Calculated properties

1. ordered Mg₀.₅Hg₀.₅Se₀.₇₅S₀.₂₅ (space group Pm, #6): HSE06 hybrid DFT Se–neighbour distance averaged over the 4 closest atoms 2.614 Å, S–neighbour distance averaged over the 4 closest atoms 2.548 Å